First-principles data

Rb4KH5 in R-3m was studied in GGA-PBEsol, where its unit cell volume (hexagonal axes) equals 755.9 Å³ and its number of atoms in the cell equals 30.
Within LDA+U, ZnCdMg$_2$Te$_4$ in P$\bar{4}$m2 is found to have a unit cell volume of 249.0 Å³ and a number of formula units Z of 1.
Within HSE06 hybrid DFT, UN2 in Fm-3m is found to have a unit cell volume (12 atoms) of 141.8 Å³.
Pb$_2$MoS$_4$Se$_2$ in P$\bar{3}$m1 was studied in rev-vdW-DF2 (remark: doubtful: it relaxed to a cell whose proportions differ from the given one's by over 8%), where its unit cell volume (Z = 1) equals 203.1 Å³.
NiAuSn in F-43m was studied in AM05, where its unit cell volume (12 atoms) equals 226.1 Å³.
Within r2SCAN meta-GGA, Pd$_3$RuY$_2$Si$_4$ in P$\bar{4}$m2 is found to have a unit cell volume (Z = 1) of 167.2 Å³ and a volume per atom of 16.72 Å³.
Within r2SCAN meta-GGA, half-Heusler SnNiV is found to have a unit cell volume of 202.6 Å³, a number of formula units Z of 4 and a volume per atom of 16.88 Å³.
C$_{15}$H$_{13}$N$_3$O$_4$ in P2$_1$ was studied in r2SCAN+rVV10, where its unit cell volume equals 655.9 Å³, its number of formula units Z equals 2 and its volume per atom equals 9.370 Å³.
Cr$_3$WN$_4$ in P$\bar{6}$m2 was studied in GGA-PBE (remark: doubtful), where its unit cell volume (8 atoms) equals 70.19 Å³ and its volume per atom equals 8.773 Å³.
Within GGA-PBEsol, Zn$_3$CaS$_2$Se$_2$ in R3m is found to have a unit cell volume (hexagonal axes, 24 atoms) of 553.0 Å³.
Within r2SCAN-L, LiGe$_2$ in R$\bar{3}$m is found to have a unit cell volume (hexagonal axes) of 173.9 Å³ and a number of formula units Z of 3.
In$_2$ZnLa$_3$ in P4/mmm was studied in r2SCAN+SOC, where its unit cell volume equals 176.7 Å³ and its number of atoms in the cell equals 6.